[DFT (r2SCAN)] Mo6FeNi3N2 [P21]: energy above hull = 20 meV/atom, cohesive energy = 5.40 eV/atom, states at Fermi level = 0.59 per eV per atom, unenhanced Sommerfeld coefficient = 16.7 mJ/(mol K²), density = 9.49 g/cm³